## TiN-gated stack of 1.8-nm-thick HfO$_2$ on 0.4-nm-thick SiO$_2$ whose oxygen layer contains 3 N and whose contact plane contains 1 Pt and 3 Ru
VASP (PBE) results
threshold gate voltage: 0.381 V
log10 of the gate leakage current density: -2.44 A/cm²
areal carrier density in the channel: 6.39 10¹²/cm²
metal gate EWF: 4.57 eV